r²SCAN+rVV10 gives GaEu₂I (space group No. 11) a hull distance of 0.0 meV/atom, an atomisation energy per atom of 3.37 eV atom⁻¹, a Fermi-level density of states of 0.48 per eV per atom, a bare Sommerfeld coefficient of 4.48 mJ/(mol K²), a volumetric mass density of 6.69 g/cc and an E_form (SOC) of -1.047 eV atom⁻¹.